Simulation summary

Formula & Case & Functional & Remark & Result \\
\hline
tetragonal FePt(001) contact on trigonal HfSe$_2$(0001) & - & r²SCAN+rVV10 with HSE06 band edges & this method failed a lab check: a barrier's change between two metals on one substrate & Schottky barrier Φ$_n$ 0.15 eV; Schottky barrier Φ$_p$ 0.85 eV \\
tetragonal Pd$_4$S(110) contact on hexagonal BeO(10-10) & - & r²SCAN+rVV10 with HSE06 band edges & this method failed a lab check: a barrier's change between two metals on one substrate & Schottky barrier Φ$_n$ 5.65 eV; Schottky barrier Φ$_p$ 3.94 eV \\
tetragonal Co$_2$B(101) contact on cubic BAs(110) & - & r²SCAN+rVV10 with HSE06 band edges & this method failed a lab check: a barrier's change between two metals on one substrate & Schottky barrier Φ$_n$ 1.25 eV; Schottky barrier Φ$_p$ 0.51 eV \\
Pd3P on Si(111) & - & r²SCAN with HSE06 band edges & this method failed its lab check & Schottky barrier Φ$_n$ 0.64 eV; Schottky barrier Φ$_p$ 0.48 eV \\
Pd(001)–LiF(001) interface & - & r²SCAN+rVV10 with HSE06 band edges & - & Schottky barrier Φ$_n$ 6.83 eV \\
InAlAs$_2$(110) covered by TaN & - & r²SCAN with HSE06 band edges & this method failed a lab check: a barrier's change between two contacts on one III–V crystal; this method failed a lab check: a barrier's change between two nitrides or other such compounds on Si or Ge & Schottky barrier Φ$_n$ 0.81 eV; Schottky barrier Φ$_p$ 0.55 eV \\
orthorhombic Fe$_3$C(110) contact on trigonal Mg$_3$Sb$_2$(10-11) & - & r²SCAN+rVV10 with HSE06 band edges & this method failed a lab check: a barrier's change between two metals on one substrate & Schottky barrier Φ$_n$ 0.44 eV; Schottky barrier Φ$_p$ 0.08 eV \\
Im-3m Na(110) on F-43m YPtSb(110), fit 2 & - & r²SCAN+rVV10 with HSE06 band edges & this method failed a lab check: a barrier's change between two metals on one substrate & Schottky barrier Φ$_n$ 0.757 eV; Schottky barrier Φ$_p$ -0.114 eV \\
hexagonal NbSi$_2$(10-10) contact on tetragonal Rb$_2$CaH$_4$(001) & - & r²SCAN+rVV10 with HSE06 band edges & this method failed a lab check: a barrier's change between two metals on one substrate & Schottky barrier Φ$_n$ 1.20 eV; Schottky barrier Φ$_p$ 3.22 eV \\
I4/mmm NbPd3(001) on Cmcm AgCuS(010) & - & r²SCAN+rVV10 with HSE06 band edges & this method failed a lab check: a barrier's change between two metals on one substrate & Schottky barrier Φ$_n$ 0.05 eV; Schottky barrier Φ$_p$ 1.08 eV \\
AlGaN$_2$(000-1) covered by Eu & - & r²SCAN with HSE06 band edges & this method failed its lab check & Schottky barrier Φ$_n$ 2.24 eV; Schottky barrier Φ$_p$ 1.95 eV \\
monoclinic CuAl(001) contact on trigonal CaMg$_2$As$_2$(0001) & - & r²SCAN+rVV10 with HSE06 band edges & this method failed a lab check: a barrier's change between two metals on one substrate & Schottky barrier Φ$_n$ 1.02 eV; Schottky barrier Φ$_p$ 0.82 eV \\
monoclinic Ir$_4$Si$_5$(100) contact on hexagonal MoTe$_2$(0001) & - & r²SCAN+rVV10 with HSE06 band edges & this method failed a lab check: a barrier's change between two metals on one substrate & Schottky barrier Φ$_n$ 0.31 eV; Schottky barrier Φ$_p$ 0.90 eV \\
substitutional Pt on the Ti site at the TiSi(111)/Si(001) interface & 2D concentration of 1.12×10¹⁴ atoms per cm² & r2SCAN meta-GGA & another sort of site lies lower; a nearly equal site gives another shift; an idealized interface; this method failed its lab check & n-type Schottky barrier Φ$_{Bn}$ 0.33 eV; p-type SBH 0.45 eV \\
Ru in place of Ni at the interface of NiSi(100) on Si(111) & 1.3×10¹⁴ per cm² & HSE06 hybrid DFT & an idealized interface; the same calculation in r2SCAN failed its lab check & n-type Schottky barrier Φ$_{Bn}$ 0.58 eV; p-type SBH 0.57 eV \\
monoclinic TaAs$_2$(20-1) contact on rhombohedral SrNiF$_6$(10-10) & - & r²SCAN+rVV10 with HSE06 band edges & this method failed a lab check: a barrier's change between two metals on one substrate & Schottky barrier Φ$_n$ 0.487 eV; Schottky barrier Φ$_p$ 3.35 eV \\